With r2SCAN, we obtain for a dilute carbon-for-silicon substitution (C_Si) in BaNi₂Si (space group Pmmn) an enthalpy of dissolution per solute atom at saturation of 2.02 eV and a volume change of -9.7 Å³ per solute atom.